First-principles data

Q: What does r2SCAN+rVV10 give for rhombohedral Gd<sub>6</sub>BCl<sub>12</sub> [R-3]?
A: The valence band effective density of states N<sub>v</sub> at room temperature is 3.2e+19 cm^-3, the separation of the two highest valence bands in the VBM spin channel is 1.44 eV and the energy separation between the spin-up and spin-down valence-band maxima is 1.14 eV.

Task: estimate the r2SCAN+U+rVV10 result for rhombohedral FeF<sub>3</sub>·9H<sub>2</sub>O [R3].
Answer: valence band effective density of states N<sub>v</sub> at room temperature 6.3e+20 cm^-3, separation of the two highest valence bands in the VBM spin channel 0.00 eV and energy separation between the spin-up and spin-down valence-band maxima 0.34 eV

Task: estimate the r2SCAN+rVV10 result for triclinic C<sub>12</sub>H<sub>16</sub>N<sub>2</sub>NiO<sub>8</sub> [P-1].
Answer: valence band effective density of states N<sub>v</sub> at room temperature 4.5e+20 cm^-3, separation of the two highest valence bands in the VBM spin channel 0.57 eV and energy separation between the spin-up and spin-down valence-band maxima 0.42 eV

Q: What does r2SCAN+U give for rhombohedral CaFe<sub>2</sub>SnO<sub>6</sub> [R3]?
A: The valence band effective density of states N<sub>v</sub> at room temperature is 6.4e+20 cm^-3, the separation of the two highest valence bands in the VBM spin channel is 0.00 eV and the energy separation between the spin-up and spin-down valence-band maxima is 0.19 eV.

Task: estimate the r2SCAN+U result for monoclinic Cs<sub>3</sub>Rb<sub>3</sub>ZnCoO<sub>5</sub> [Cm].
Answer: valence band effective density of states N<sub>v</sub> at room temperature 6.2e+20 cm^-3, separation of the two highest valence bands in the VBM spin channel 0.36 eV and energy separation between the spin-up and spin-down valence-band maxima 0.21 eV

Q: What does r2SCAN+rVV10 give for triclinic NpBrCl<sub>4</sub> [P-1]?
A: The valence band effective density of states N<sub>v</sub> at room temperature is 3.7e+20 cm^-3, the separation of the two highest valence bands in the VBM spin channel is 0.01 eV and the energy separation between the spin-up and spin-down valence-band maxima is 0.31 eV.

Q: What does r2SCAN+U give for tetragonal CeSmO<sub>2</sub>Cl<sub>2</sub> [P4mm]?
A: The valence band effective density of states N<sub>v</sub> at room temperature is 9.1e+20 cm^-3, the separation of the two highest valence bands in the VBM spin channel is 2.83 eV and the energy separation between the spin-up and spin-down valence-band maxima is 2.83 eV.

Q: What does r2SCAN+U+rVV10 give for RbNiCoCl6 [P312]?
A: The valence band effective density of states N<sub>v</sub> at room temperature is 5.2e+20 cm^-3, the separation of the two highest valence bands in the VBM spin channel is 0.00 eV and the energy separation between the spin-up and spin-down valence-band maxima is 0.27 eV.

Task: estimate the r²SCAN result for Cs3GdF6 [I4/m].
Answer: valence band effective density of states N<sub>v</sub> at room temperature 2.7e+21 cm^-3, separation of the two highest valence bands in the VBM spin channel 0.00 eV and energy separation between the spin-up and spin-down valence-band maxima 0.79 eV

Task: estimate the r2SCAN+rVV10 result for monoclinic C<sub>14</sub>H<sub>12</sub>CuN<sub>6</sub>NiO<sub>2</sub> [C2/c].
Answer: valence band effective density of states N<sub>v</sub> at room temperature 3.9e+20 cm^-3, separation of the two highest valence bands in the VBM spin channel 0.07 eV and energy separation between the spin-up and spin-down valence-band maxima 0.00 eV

Task: estimate the r2SCAN+U+rVV10 result for monoclinic RbWBr<sub>6</sub> [C2/c].
Answer: valence band effective density of states N<sub>v</sub> at room temperature 4.9e+19 cm^-3, separation of the two highest valence bands in the VBM spin channel 0.19 eV and energy separation between the spin-up and spin-down valence-band maxima 0.44 eV

Task: estimate the r2SCAN+rVV10 result for monoclinic K<sub>2</sub>CeYS<sub>4</sub> [P2/m].
Answer: valence band effective density of states N<sub>v</sub> at room temperature 1.4e+21 cm^-3, separation of the two highest valence bands in the VBM spin channel 2.01 eV and energy separation between the spin-up and spin-down valence-band maxima 2.04 eV